Computed values

Compound & Symmetry & Case & Functional & Remark & Result & experimental value \\
\hline
ScRhP & P-62m & - & DFT-r2SCAN & - & D_calc 6.58 g cm⁻³; energy above the lowest-energy combination of other phases 7 meV/atom; cohesive energy 5.67 eV per atom; DOS at E_F 0.63 per eV per atom & - \\
sphene (CaTiSiO5) & C2/c & - & DFT-r2SCAN & - & total magnetic moment per atom 0.0 μ_B/atom & - \\
Sc4GeAs3 & Pm-3m & - & phonons alone in r²SCAN, at 300 K & - & mean free path of conduction electrons at room temperature with the r2SCAN meta-GGA 13.6 nm & - \\
L10 TiGa & - & -1.2% uniaxial strain parallel to [001] & DFT-PBE & - & a-axis lattice constant 2.826 Å; unit-cell parameter c 3.924 Å; D_calc 6.228 g cm⁻³; average nearest-neighbor distance 2.801 Å; shortest Ti–neighbor distance in the first coordination shell 2.801 Å; longest Ti–X distance (X = first-shell neighbor) 2.826 Å & - \\
RbKO & Pnma & - & DFT-r2SCAN & - & formation energy -1.1 eV per atom & - \\
ordered Hg0.5Cd0.5 & P4/mmm & - & DFT-r2SCAN & - & formation energy 0.0 eV per atom & CdHg (β): formation enthalpy = -8.7 kJ/mol (298 K, from liquid Hg) \\
LaIn3 & Pm-3m & - & PET-OMAD-S (machine-learned potential) & without LO-TO splitting & highest optical phonon frequency at Γ 138 cm⁻¹ & - \\
KSc2Se6 & Immm & - & r²SCAN+rVV10 & - & D_calc 4.45 g cm⁻³; energy above the lowest-energy combination of other phases 97 meV/atom; cohesive energy 4.13 eV per atom; DOS at E_F 0.36 per eV per atom & - \\
La3TiAu2Bi3 & P63/mcm & - & r²SCAN+rVV10 & - & D_calc 10.07 g cm⁻³; energy above the lowest-energy combination of other phases 181 meV/atom; cohesive energy 4.50 eV per atom; DOS at E_F 0.59 per eV per atom & - \\
ScNi2Al2 & P-3m1 & - & a learned potential, on a structure that the potential relaxed and DFT didn't & - & volume after relaxation with a machine-learning interatomic potential instead of DFT 15.22 Å^3/atom; E_f (MLIP energy and geometry, not DFT-relaxed) -0.550 eV per atom; ΔE_MLIP vs. competing phases (MLIP-relaxed, not DFT-relaxed) 105 meV/atom & - \\
ordered Sc0.5Al0.5N & R-3m & - & DFT-PBEsol & - & incompressibility 233 GPa & - \\
Zr3GeO8 & Pmmm & - & DFT-PBE & - & theoretical minimum vertical band gap 1.194 eV & - \\